Simulation summary

| crystal | space group | system | method | remark | result |
|---|---|---|---|---|---|
| tetragonal AuNi2ZnN | P4/mmm, #123 | - | PBEsol+DMFT | - | electronic heat capacity coefficient γ 5.975 mJ/(mol K²) |
| tetragonal Ru2CrMg | P4/mmm, #123 | - | r2SCAN | - | energy above hull 117 meV/atom; cohesive energy 4.39 eV/atom; states at Fermi level 0.76 per eV per atom; unenhanced Sommerfeld coefficient 7.12 mJ/(mol K²); density 8.39 g/cm³ |
| RbBa(CO<sub>3</sub>)<sub>2</sub> | C2/c, no. 15 | - | r2SCAN | - | energy above hull 73 meV/atom; cohesive energy 5.45 eV/atom; states at Fermi level 0.53 per eV per atom; unenhanced Sommerfeld coefficient 12.5 mJ/(mol K²); density 3.28 g/cm³ |
| BiCrSe3 | P21/m | - | r2SCAN+rVV10 | - | vibrational entropy (50 K) 27.0 J/(mol K); vibrational entropy (100 K) 74.0 J/(mol K); vibrational entropy (200 K) 145.0 J/(mol K); vibrational entropy (298 K) 191.5 J/(mol K); vibrational entropy (600 K) 276.5 J/(mol K); vibrational entropy (1000 K) 340.0 J/(mol K) |
| Zr<sub>3</sub>Ta<sub>3</sub>N | Fd-3m, no. 227 | - | r2SCAN | - | energy above hull 85 meV/atom; cohesive energy 7.04 eV/atom; states at Fermi level 0.96 per eV per atom; unenhanced Sommerfeld coefficient 15.82 mJ/(mol K²); density 10.97 g/cm³; formation energy with spin-orbit coupling -0.514 eV/atom |
| Li<sub>2</sub>CuAs | P6<sub>3</sub>/mmc, no. 194 | - | r2SCAN | - | energy above hull 0.0 meV/atom; cohesive energy 3.07 eV/atom; states at Fermi level 0.08 per eV per atom; unenhanced Sommerfeld coefficient 0.80 mJ/(mol K²); density 4.27 g/cm³ |
| Ba<sub>4</sub>Au<sub>5</sub>Ge<sub>3</sub> | Cm, no. 8 | - | r2SCAN | - | energy above hull 35 meV/atom; cohesive energy 3.81 eV/atom; states at Fermi level 0.30 per eV per atom; unenhanced Sommerfeld coefficient 8.5 mJ/(mol K²); density 8.84 g/cm³; formation energy with spin-orbit coupling -0.739 eV/atom |
| Mg<sub>2</sub>Zr | C2/m, no. 12 | - | r2SCAN | - | energy above hull 25 meV/atom; cohesive energy 3.03 eV/atom; states at Fermi level 0.65 per eV per atom; unenhanced Sommerfeld coefficient 4.59 mJ/(mol K²); density 3.46 g/cm³ |
| rock-salt YP | Fm-3m, no. 225 | - | PBEsol | - | mean linear thermal expansion coefficient at 300 K 8.932 10⁻⁶/K; mean Grüneisen parameter at 300 K 1.426; heat capacity at constant pressure at 300 K 45.94 J/(mol K); entropy at 298.15 K 54.76 J/(mol K) |
| Cr2Fe4CoRu | P-4m2 | 1 + 1 superlattice | PBEsol+DMFT | - | electronic heat capacity coefficient γ 47.032 mJ/(mol K²) |
| Mg2CuGa3 | Pmm2 | - | r2SCAN | - | energy above hull 56 meV/atom; cohesive energy 2.77 eV/atom; states at Fermi level 0.29 per eV per atom; unenhanced Sommerfeld coefficient 4.14 mJ/(mol K²); density 5.19 g/cm³ |
| Nb<sub>11</sub>VB<sub>23</sub>H | P1, no. 1 | element: H | r2SCAN, harmonic, at constant volume | - | harmonic heat capacity at 298 K by r2SCAN 569 J/(mol K) |
| InGa<sub>2</sub> | P6<sub>3</sub>/mmc, no. 194 | - | r2SCAN | - | energy above hull 120 meV/atom; cohesive energy 2.57 eV/atom; states at Fermi level 0.40 per eV per atom; unenhanced Sommerfeld coefficient 2.85 mJ/(mol K²); density 6.69 g/cm³ |
| HoCr2Al20 | Fd-3m | - | r2SCAN | - | energy above hull 9 meV/atom; states at Fermi level 0.42 per eV per atom; unenhanced Sommerfeld coefficient 23.0 mJ/(mol K²); density 3.65 g/cm³; net moment without 4f moments 3.16 μB per formula unit |
| SrEu<sub>2</sub>UO<sub>6</sub> | P2<sub>1</sub>/c, no. 14 | - | r2SCAN | - | energy above hull 36 meV/atom; cohesive energy 6.27 eV/atom; states at Fermi level 1.15 per eV per atom; unenhanced Sommerfeld coefficient 27.0 mJ/(mol K²); density 7.61 g/cm³; formation energy with spin-orbit coupling -3.425 eV/atom |
| SrCrTcO6 | P312 | - | r2SCAN | - | energy above hull 93 meV/atom; cohesive energy 5.35 eV/atom; states at Fermi level 0.09 per eV per atom; unenhanced Sommerfeld coefficient 1.80 mJ/(mol K²); density 4.64 g/cm³ |
| Nb<sub>4</sub>Ge<sub>3</sub> | Pbam, no. 55 | - | PET-MAD, harmonic, on a structure that the potential relaxed and DFT didn't | - | ratio of the lowest phonon gap's upper edge to its lower (1 if there is no gap) by a learned potential 1; zero-point energy by a learned potential 33.8 meV per atom; vibrational entropy at 298 K by a learned potential 214.9 J/(mol K) |
| Ba<sub>2</sub>HfO<sub>2</sub>S<sub>2</sub> | I4/mmm, no. 139 | - | r2SCAN | - | isochoric heat capacity (50 K) 44.8 J/(mol K); isochoric heat capacity (100 K) 94.5 J/(mol K); isochoric heat capacity (200 K) 140.7 J/(mol K); isochoric heat capacity (298 K) 156.8 J/(mol K); isochoric heat capacity (600 K) 170.1 J/(mol K); isochoric heat capacity (1000 K) 172.9 J/(mol K) |
| CaAgSe2 | P4/mmm | - | r2SCAN | - | energy above hull 95 meV/atom; cohesive energy 3.62 eV/atom; states at Fermi level 0.36 per eV per atom; unenhanced Sommerfeld coefficient 3.36 mJ/(mol K²); density 5.40 g/cm³ |
| PbSnTe<sub>2</sub> | R3m, no. 160 | - | r2SCAN+rVV10 | - | vibrational entropy (50 K) 49.6 J/(mol K); vibrational entropy (100 K) 104.4 J/(mol K); vibrational entropy (200 K) 169.2 J/(mol K); vibrational entropy (298 K) 208.4 J/(mol K); vibrational entropy (600 K) 277.6 J/(mol K); vibrational entropy (1000 K) 328.4 J/(mol K) |
| amorphous Ta59Y22Si19 oxide | - | - | r2SCAN+rVV10 | a learned potential made the glass | vibrational entropy at 300 K 2.39 k_B per atom; zero-point energy 75.5 meV/atom |
| Zr<sub>3</sub>CTe<sub>3</sub> | P2<sub>1</sub>/m, no. 11 | - | r2SCAN | - | energy above hull 40 meV/atom; cohesive energy 5.52 eV/atom; states at Fermi level 0.27 per eV per atom; unenhanced Sommerfeld coefficient 4.41 mJ/(mol K²); density 6.77 g/cm³; formation energy with spin-orbit coupling -1.015 eV/atom |
| TiV<sub>2</sub>C<sub>2</sub> | Immm, no. 71 | - | r2SCAN | - | energy above hull 13 meV/atom; cohesive energy 6.58 eV/atom; states at Fermi level 0.36 per eV per atom; unenhanced Sommerfeld coefficient 4.25 mJ/(mol K²); density 5.22 g/cm³ |
| FeTaMoO<sub>6</sub> | P4<sub>2</sub>nm, no. 102 | - | r2SCAN+U | - | vibrational entropy (50 K) 11.7 J/(mol K); vibrational entropy (100 K) 42.3 J/(mol K); vibrational entropy (200 K) 112.5 J/(mol K); vibrational entropy (298 K) 174.6 J/(mol K); vibrational entropy (600 K) 308.7 J/(mol K); vibrational entropy (1000 K) 417.6 J/(mol K) |